According to r²SCAN and r²SCAN+rVV10, ordered Sn0.25Ge0.75S (space group Pm) (remark: signs depend on the cell's orientation) has a Pockels coefficient (r42) of 0.24 pm/V, a Pockels coefficient (r23) of 0.23 pm/V, a Pockels coefficient (r31) of 0.20 pm/V and a Pockels coefficient (r21) of -0.12 pm/V.
According to r²SCAN+rVV10 with HSE06 band edges, Fm-3m TbTe(100) on P63/mmc Na3As(0001) (remark: this method failed a lab check: a barrier's change between two metals on one substrate; 4f levels left out) has an electron barrier of -0.50 eV and a hole barrier of 1.22 eV.
At the r²SCAN+U shifted to the HSE06 gap level, Li2Mn3GaO8 (space group C2/m) shows a calculated onset above band gap of 0.44 eV, an onset of direct absorption at 10 per μm of 4.33 eV, a direct absorption at 589 nm of 0.00 per μm and an efficiency of an ideal solar cell 0.5 μm thick by direct absorption of 6.4 %.
At the HSE06+SOC level, holes in the valence band of AsSeI (space group P21/c) shows a Seebeck coefficient at 300 K (doping 1e+18 per cm³) of 676 μV/K, a Seebeck coefficient at 300 K (doping 1e+19 per cm³) of 477 μV/K, a Seebeck coefficient at 300 K (doping 1e+20 per cm³) of 278 μV/K and a Seebeck coefficient at 300 K (doping 1e+21 per cm³) of 75 μV/K.
At the DFT (LDA) level, ordered Al0.5In0.5Te (space group Cm) shows a volume of 26.8 Å³ per atom.
At the DFT-r2SCAN level, Al3Li2KSi2O10 (space group C2) shows a volume of 13.4 Å³ per atom.
At the r²SCAN+rVV10 level, amorphous La–Si–O–N (36.2 at.% La, 4.9 at.% Si, 48.3 at.% O and 10.6 at.% N) (remark: a learned potential made the glass) shows an electronic dielectric constant of 4.61 and a static dielectric constant of 26.7.
According to r²SCAN+rVV10, Rh2P (110) deposited on ScRh3 (110) has a work of separation of 4.18 J/m², a shortest distance across of 2.29 Å and a contact potential of 0.43 eV.
At the r²SCAN+rVV10 level, TbSm3K4Te8 (space group R-3m) shows an electron mass (in the ab plane) of 0.45 m_e and an electron mass (along c) of 0.76 m_e.
At the DFT-r2SCAN level, Ba2LaNbO6 (space group C2/m) (+2% uniaxial strain along [100]) (remark: without LO-TO splitting) shows a top optical phonon of 760 cm⁻¹.
At the MACE-MPA-0 (machine-learned potential) level, MnBa2TeO6 (space group Fm-3m) ((001)-plane biaxial strain: -1.5%) (remark: not the ground state) shows a lowest optical phonon at the zone centre (negative if imaginary) of 87.92 cm⁻¹.
According to DFT-r2SCAN, VTaO5 (space group P-1) has a calculated smallest direct gap of 2.116 eV.
According to an independent-particle absorption spectrum (r²SCAN, shifted to G0W0's gap), orthorhombic CaHfO3 (space group Pnma) (gap: G0W0, wavelength: 589, thickness: 500) has a calculated height of the onset of absorption above the band gap of 0.12 eV, a refractive index at 589 nm of 1.93 and a birefringence at 589 nm of 0.015.
According to rVV10, Cu2SiO3 (space group Cmc21) has a volume of 13.3 Å³ per atom.
At the DFT-r2SCAN level, Zn2CuPt2NiTi2 (space group P-4m2) shows a net moment of 0.00 μB per atom.
According to DFT-r2SCAN, Au4Mg2Ca (space group I4/mmm) has a quadrupole coupling size (Mg) of 1.39 MHz and a highest NQR line (Mg) of 0.417 MHz.